Calculated properties

LiTaSe2 (R3m) / r²SCAN+rVV10 / unit cell volume (hexagonal axes, Z = 3): 213.6 Å³ / volume per atom: 17.80 Å³
NiRh2Al3 (P-3m1) / DFT (PBEsol) / unit cell volume: 76.70 Å³ / number of formula units Z: 1 / volume per atom: 12.78 Å³
Ta16W16O87Te (R3m) / r2SCAN meta-GGA / unit-cell volume (hexagonal axes): 5789 Å³ / number of atoms in the cell: 360 / volume per atom: 16.08 Å³
MoRh (Cmmm) / r2SCAN meta-GGA / unit-cell volume (4 atoms): 57.95 Å³ / volume per atom: 14.49 Å³
Rb2SOF4 (Cmcm) / r2SCAN meta-GGA / unit-cell volume: 558.4 Å³ / number of atoms in the cell: 32
SrRhAl (I4/mmm) / r2SCAN meta-GGA / cell volume (48 atoms): 1294 Å³
zinc-blende gallium mononitride (F-43m) / DFT (PBE) / cell volume (8 atoms): 94.15 Å³
KNa2P (Pmmn) / r2SCAN meta-GGA / unit cell volume (Z = 2): 223.8 Å³
CuMn2O3 (Cm) / r²SCAN+U / unit cell volume: 146.8 Å³ / number of formula units Z: 2 / volume per atom: 12.23 Å³
MgTi2Rh3 (P4/mmm) / DFT (PBEsol) / volume of the conventional unit cell: 87.39 Å³ / number of formula units Z: 1
InGa5PAs5 (Cm) / GFN1-xTB (tight binding) / unit cell volume: 573.5 Å³ / number of atoms in the cell: 24 / volume per atom: 23.90 Å³
W (Pm-3n) / DFT (PBEsol) / unit cell volume: 127.5 Å³ / number of atoms in the cell: 8
α-molybdic anhydride / r²SCAN+rVV10 / conventional cell volume: 197.8 Å³ / number of formula units Z: 4
ReSTe (R3m) / optB88-vdW / cell volume V (hexagonal axes): 196.0 Å³ / number of formula units Z: 3
In3AlGa2N6 (Cm) / PBE+D3(BJ) / unit cell volume (Z = 2): 324.1 Å³
CaNiP2O7 (P-1) / r²SCAN+U / unit cell volume: 248.8 Å³ / number of atoms in the cell: 22
La6Co2N (C2/m) / r2SCAN meta-GGA / unit-cell volume (18 atoms): 535.7 Å³
Al3NO3 (R-3m) / PET-OMAD-S (machine-learned potential) / conventional cell volume (hexagonal axes): 384.9 Å³ / number of atoms in the cell: 42 / volume per atom: 9.163 Å³
In4TeSe2S (Fmm2) / DFT (PBE) / unit cell volume: 962.3 Å³ / number of atoms in the cell: 32
Cd2SiAs4 (Pnma) / r2SCAN meta-GGA / volume of the conventional unit cell: 678.2 Å³ / number of atoms in the cell: 28 / volume per atom: 24.22 Å³
Mg3ZnO4 (P4/mmm) / RPBE / unit-cell volume (8 atoms): 81.07 Å³
Hf4ZrO10 (C2/m) / WC / cell volume V (30 atoms): 321.4 Å³
Hf2SnPtSe8 (P3m1) / rVV10 / volume of the unit cell (Z = 1): 302.8 Å³
LiCr4Se5 (I4/m) / r²SCAN+rVV10 / unit-cell volume (20 atoms): 370.8 Å³
Hf2Zr2O (P4/mmm) / DFT (PBEsol) / volume of the unit cell: 89.64 Å³ / number of atoms in the cell: 5
alpha-elemental chromium / MEAM (force field) / cell volume (2 atoms): 23.91 Å³
Sc2Ge2Se5 (P-3m1) / r²SCAN+rVV10 / unit cell volume (Z = 1): 211.0 Å³
Co2Se3 (dicobalt triselenide) (R-3) / DFT (PBEsol) / cell volume (hexagonal axes): 481.9 Å³ / number of formula units Z: 6 / volume per atom: 16.06 Å³
Zr2Ti2Fe5Ni3 (P63/mmc) / DFT (PBE) / volume of the conventional unit cell: 323.3 Å³ / number of atoms in the cell: 24 / volume per atom: 13.47 Å³
AgCuAl3 (P3m1) / PET-MAD-S 1.6 (machine-learned potential) / conventional cell volume (5 atoms): 80.91 Å³
Zr10Ga2CdIn3 (Fmm2) / r2SCAN meta-GGA / unit cell volume: 1385 Å³ / number of formula units Z: 4 / volume per atom: 21.65 Å³
Sr2SnGeO6 (C2/m) / r2SCAN meta-GGA / unit-cell volume: 243.3 Å³ / number of atoms in the cell: 20